Calculated properties

Mg2Zn2Al3 in C2/m
functional: r2SCAN
L*: 92
a*: -1
CIE 1976 b* coordinate: -1
metric chroma C*ab: 2

LiTiF5 in C2/c, interstitial hydrogen (H_i)
functional: DD-RSH-CAM
ε(+/0) − Ev: 7.71 eV
ε(0/-) − Ev: 10.19 eV

CaTb3Mn4O12 in Pm
functional: r2SCAN
elastic shear modulus: 78 GPa
Young's modulus E: 206 GPa

ScCu2In in P6_3/mmc
functional: r2SCAN
reflectance dip wavelength: 720 nm
reflectance at the dip minimum: 38 %

Be2GeSiN4 in I-4, holes
functional: r2SCAN + SOC
peak τ-scaled power factor σS²/τ at 300 K: 28 ×10¹⁰ W/(m K² s)
peak τ-scaled power factor σS²/τ at 600 K: 76 ×10¹⁰ W/(m K² s)
peak τ-scaled power factor σS²/τ at 900 K: 120 ×10¹⁰ W/(m K² s)

Mg2SiSe4 in I-42m
functional: r2SCAN+rVV10
avg. Bader vol. (Mg): 6.9 Å³
avg. Bader vol. (Si): 8.3 Å³
avg. Bader vol. (Se): 40.9 Å³

CuNi in P-3m1, 4/4 SL
functional: PBEsol
mean atomic volume: 10.9 Å³/atom

LaRhIrGe2 in I-4m2
functional: r2SCAN
electron occupation of the 5d subshell per iridium atom: 8.0
occupied Ir 5d band center relative to the Fermi level: -3.37 eV
electron occupation of the 4s subshell per germanium atom: 1.3
occupied Ge 4s band center relative to the Fermi level: -9.62 eV
electron occupation of the 4p subshell per germanium atom: 2.7
occupied Ge 4p band center relative to the Fermi level: -3.95 eV

Rb2PbZnF6 in Fm-3m
functional: PBEsol+D3
calculated lowest direct bandgap: 4.613 eV

rutile MgF2
functional: PBEsol, Reuss's bound at 300 K, on the crystal relaxed again in that
bulk modulus B0: 92 GPa
experimental value: bulk modulus 99.6 GPa (rutile, isothermal, ultrasonic)

Sr2ScNbO6 in Fm-3m
functional: optB88-vdW
lowest ω_opt(Γ) (< 0 if imaginary): -145.7 1/cm

amorphous Hf67Zr25Al8 oxide
functional: r2SCAN+rVV10
remark: a learned potential made the glass
site-averaged Al Born charge: 3.02 e
site-averaged Hf Born charge: 5.00 e
site-averaged O Born charge: -2.48 e
site-averaged Zr Born charge: 5.05 e

bixbyite In2O3 in Ia-3, Bi on In's site, site 24d at 0.28 0 0.25
functional: HSE06
remark: further charges may be stable
zero-phonon line (ZPL) for hole capture at q = +1: 1.52 eV
Franck–Condon shift for hole capture at charge +1: 0.93 eV
mean energy of the phonons coupled to hole capture by a centre of charge +1: 62 meV
lower limit on the Huang–Rhys factor for hole capture by a center of charge +1: 14.9
classical hole capture barrier from the configuration coordinate diagram (initial charge +1): 0.10 eV

C6H11N3 in C2/c, missing nitrogen atom (V_N), 8f site at (0.22, 0.03, 0.06)
functional: r2SCAN+rVV10 with HSE06 band edges
zero-phonon line (ZPL) for hole capture at q = -1: 2.87 eV
Franck–Condon shift for hole capture at charge -1: 1.27 eV
PL peak position for radiative hole capture by the -1 charge state: 1.60 eV
emission FWHM at 300 K for hole capture in charge state -1: 0.84 eV

Rb2P3 in Fmmm
functional: r2SCAN+rVV10
energy above the hull (EAH): 0.0 meV per atom
E_coh: 3.03 eV atom⁻¹
ρ: 2.81 g/cm3

Li2BaSnTe4 in I-42m
functional: the study of doping limits (r2SCAN, against HSE06's band edges)
n-type doping limit below the conduction band minimum: -0.029 eV
p-type doping limit relative to the valence band maximum: -0.05 eV

CsPrW2O8 in C2/c
functional: r2SCAN
formation energy: -2.73 eV atom⁻¹

LiGd2RuO6 in P2_1/c
functional: HSE06
calculated band gap: 2.57 eV

ferroelectric orthorhombic HfO2(110)/fcc Pd(111)
functional: r2SCAN+rVV10
remark: an idealized interface; this method failed its lab check
ion-relaxed inverse interfacial capacitance Ci⁻¹: 0.6 m²/F
relaxed-ion EOT penalty: 0.2 Å

HfSnMoO6 in P4_2nm
functional: r2SCAN
ab-plane hole mass: 7.1 m₀

CoGaSn in I4/mmm
functional: r2SCAN
ρλ product along the least favorable axis: 32.5 ×10⁻¹⁶ Ω m²

Sr2CuSi3 in Fmmm
functional: r2SCAN
density of electronic states at εF: 0.13 per eV per atom

Zr3GaC2 in P6_3/mmc
functional: r2SCAN
percent expansion of the a axis for 1% volume expansion: 0.30
percent change in lattice parameter c per 1% change in volume: 0.40

SrMgZn2HF7 in Amm2
functional: mBEEF
CBM effective mass: 0.76 m₀

Ni5Cu in Amm2
functional: r2SCAN
closest Ni–Ni contact distance: 2.42 Å
closest Cu–Cu contact distance: 2.46 Å

I-Cu2WS4 in I-42m
functional: r2SCAN + SOC
intrinsic electrical conductivity divided by the relaxation time at 900 K: 0.00056 ×10¹⁸ per Ω m s

MnSc2S4 in C2/m
functional: r2SCAN
principal EFG component Vzz at the Mn site: -2.17 ×10²¹ V/m²
asymmetry parameter of the electric field gradient at Mn: 0.30
absolute value of the nuclear quadrupole coupling constant of manganese: 17.3 MHz
max. NQR freq. (Mn): 5.10 MHz
principal EFG component Vzz at the Sc site: -0.35 ×10²¹ V/m²
asymmetry parameter of the electric field gradient at Sc: 0.13

Na3LaSc2Se6 in C2/m
functional: r2SCAN+rVV10 shifted to the HSE06 gap
calculated offset of the absorption onset above the band gap: 0.69 eV
direct absorption edge (α = 10 μm⁻¹): 3.27 eV
direct-transition absorption coefficient α(589 nm): 0.00 per μm
maximum theoretical PV efficiency for a 0.5-micrometer-thick absorber (direct absorption only): 2.9 %

VNiIrGa in I-4m2
functional: r2SCAN
interband imaginary permittivity ε″ at 0.5 eV: 38
interband imaginary permittivity ε″ at 0.75 eV: 38
interband imaginary permittivity ε″ at 1 eV: 43
interband imaginary permittivity ε″ at 1.25 eV: 38
interband imaginary permittivity ε″ at 1.5 eV: 26
interband imaginary permittivity ε″ at 2 eV: 26

a-SiSrAlON (24.1 at.% Si, 14.8 at.% Sr, 3.4 at.% Al, 36.9 at.% O and 20.8 at.% N)
functional: r2SCAN+rVV10
remark: a learned potential made the glass; this method failed its lab check; its conductivities tend to be low
κAF at 600 K: 0.813 W/m·K

Cu9Cd3O16 in P-4
functional: r2SCAN+U
remark: the magnetic order is undecided
net magnetic moment μ: 0.04 Bohr magnetons per atom

Lu3CmS6 in P2_1/m
functional: r2SCAN
formation energy: -2.32 eV atom⁻¹